Computed values

crystal	symmetry	case	theory	remark	result
LiMnRhO4	P4122	-	r²SCAN+U	-	formation energy from the elements -1.74 eV per atom
MgSnO3	R3c	V on Sn's site	HSE06	-	(+/0) defect level above the top of the valence band 2.30 eV; donor ionization energy (+/0) 1.85 eV; acceptor ionization energy (0/−) 3.27 eV; (0/−) defect level below the bottom of the conduction band 0.87 eV
CuScS₂(112̄0) (P3m1) deposited on CsS(101) (Immm)	-	-	r²SCAN+rVV10	-	work per unit area to separate the interface into two free surfaces 0.553 J/m2; d_min (film–substrate) 2.65 angstrom; potential step due to the interface dipole 3.02 eV
Ir₄ZrCa₂Ge₃	P4̄m2, tetragonal	-	r2SCAN	-	principal component of the electric field gradient at the calcium site 0.59 ×10²¹ V/m²; Ca-site field-gradient asymmetry parameter 0.40; absolute value of the nuclear quadrupole coupling constant of calcium 0.579 MHz; frequency of the uppermost Ca NQR line 0.122 MHz; principal component of the electric field gradient at the zirconium site 1.77 ×10²¹ V/m²; Zr-site field-gradient asymmetry parameter 0.00
TiFeCoGe	F-43m	double counting: fixed, bands: pbesol, kelvin: 600	PBEsol+DMFT at 600 K with a fixed double counting	-	share of the density of states projected onto magnetic ions at the poorer gap edge in dynamical mean-field theory (0 if there is no gap or a wide band sets it) 0.00 %
Ag2HgSnTe3S	Cm	Sr on Ag's site, in the growth that favours it most	r²SCAN+rVV10 with HSE06 band edges	-	ΔH_f (E_F = E_VBM + E_g/2) 1.65 eV
Ga₂SrSb₂	R3̄m, rhombohedral	-	HSE06	-	calculated electronic band gap E_g with SOC included 0.00 eV
Ga₄P₂AsSb	P4̄m2, tetragonal	-	HLE17	-	average electron effective mass 0.06 m₀
wurtzite zinc oxide	-	complex formed by sodium incorporated on the zinc sublattice and nitrogen incorporated on the oxygen sublattice	HSE06	a level of Na_Zn may be missing	pairing energy ((N_{O}–Na_{Zn})⁻ from N_{O}⁰ + Na_{Zn}⁻, positive = bound) 0.36 eV
NiPt₉Ta₂	P4/mmm, tetragonal	-	r2SCAN	doubtful	atomic volume 15.2 Å³/atom
indium(III) chloride	R3̄, rhombohedral	at 3 GPa	rVV10	without LO-TO splitting	maximum zone-center phonon frequency (no LO-TO splitting) 289 cm^-1
Ca2Pd3Al4Ge	P-4m2	Y substituting for Ca, 1 in 8	HSE06	-	energy of substitution -0.73 eV
Cu₂Sb/Ga₂AsSb(110) interface	-	-	r²SCAN with HSE06 band edges	this method failed its lab check	n-type Schottky barrier height 0.16 eV; p-type Schottky barrier height 0.25 eV
HfLa₃Rb₃S₈	R3̄m, rhombohedral	-	r²SCAN+rVV10	-	distance to the convex hull 34 meV atom⁻¹; atomization energy per atom 5.20 eV per atom; mass density 3.99 g cm⁻³; ΔE_f with SOC -2.099 eV per atom
amorphous HfLaSiOx (Hf:La:Si = 76:19:5)	-	-	r2SCAN	a learned potential made the glass	DC dielectric constant 21.464
MgSc₃O (100)	Pm3̄m, cubic	-	r2SCAN	on the Sc2O side of (100), next to Sc	ΔE‡_diss(NH₃*, r²SCAN) 0.56 eV; final-state energy for NH₃ dissociation onto adjacent sites (r2SCAN) -2.75 eV; TS energy for NH₃ bond scission calculated with the r2SCAN meta-GGA -0.317 eV